Simulation summary

## rhombohedral Cl8 Co1 Li3 Na3 in R-3m, no. 166
HSE06 results
calculated band gap: 4.52 eV

## orthorhombic Ag5 La4 Zn1 in Amm2, no. 38
r2SCAN results
density: 7.420 g/cm³
mean distance to the nearest neighbour: 2.935 Å
lattice constant a: 4.767 Å
lattice constant b: 3.795 Å
lattice constant c: 28.71 Å
mean distance from the Zn site to its 3 nearest neighbours: 2.666 Å

## trigonal Ca2 Cd1 Te3 in P-3m1, no. 164
r2SCAN results
volume: 31.1 Å³/atom

## orthorhombic Al4 Ba7 Ge9 (111) surface in Fmm2, no. 42, outermost layer Ge, subsurface Ge and Ge
r2SCAN results
work function: 3.62 eV

## tetragonal Co1 Pt1 W2 in I4/mmm, no. 139
r2SCAN results
largest spin moment within a sphere: 1.26 μB

## La2Rh4Ga3 in Cmce
r2SCAN results
states at the Fermi level: 0.40 per eV per atom

## trigonal Cd6 S1 Te5 in P3m1, no. 156, start: r²SCAN
G₀W₀@r2SCAN results
least direct gap by G0W0 from r2SCAN: 1.40 eV
excess of the least direct gap over the band gap by G0W0 from r2SCAN: 0.00 eV

## tetragonal Ag2 Al1 Ga1 Te4 in I-4, no. 82
r2SCAN+rVV10 results
remark: without LO-TO splitting
top optical phonon: 306 cm-1

## BiNbO4 in Pnna
r2SCAN results
highest mode slope: 3.2 cm-1/GPa
highest mode Gruneisen parameter: 0.33
least Gruneisen parameter of modes from 50 cm-1: -3.4
bulk modulus: 89 GPa

## Li2AlH5 in P4/mmm
r2SCAN results
energy of formation: -0.16 eV/atom

## BaTe in P63/mmc, Te vacancy, in the growth that favours it most
r2SCAN+rVV10 with HSE06 band edges results
remark: further charges may be stable
formation energy with Fermi level at valence band top (charge +2): -2.13 eV
formation energy with Fermi level at valence band top (charge +1): -1.20 eV
formation energy with Fermi level at valence band top (charge 0): 0.67 eV

## amorphous Zr57Ti26Hf12Nb5 oxide
r2SCAN+rVV10 results
remark: a learned potential made the glass
density: 5.595 g/cm³
Young's modulus: 134.390 GPa
mean coordination of the cations: 6.345
mean bond length: 2.080 Å
formation energy: -3.539 eV/atom

## trigonal Br6 Cl2 Ga2 Ge1 in P-3, no. 147
r2SCAN + SOC results
valence spin splitting: 0.00 meV
valence spin splitting coefficient α: 0.00 eV Å
conduction spin splitting: 0.00 meV
conduction spin splitting coefficient α: 0.00 eV Å

## cubic Ir1 Li1 Si1 Ti1 in F-43m, no. 216
r2SCAN results
distance to the next valence band: 0.00 eV

## monoclinic Ac1 Te6 Tl3 U2 in C2/m, no. 12
r2SCAN+rVV10 results
energy above hull: 15 meV/atom
cohesive energy: 4.16 eV/atom
density: 7.78 g/cm³
formation energy with spin-orbit coupling: -0.937 eV/atom

## Ga2Ge3N4 in P1
r2SCAN results
density: 5.50 g/cm³
energy above competing phases: 62 meV/atom